## TaCu3Ba2O6 in P63/mcm, no. 193
DFT (r2SCAN) results
unit cell volume: 428.2 Å³
number of atoms in the cell: 24

## Y3Si2C2 in I4/mmm, no. 139
hybrid DFT (HSE06) results
unit cell volume (Z = 2): 249.5 Å³

## MgRhSb in F-43m
DFT (r2SCAN) results
volume of the unit cell (12 atoms): 238.4 Å³

## Fe4Co3 in R3
MEAM (force field) results
conventional cell volume (hexagonal axes): 242.2 Å³
number of formula units Z: 3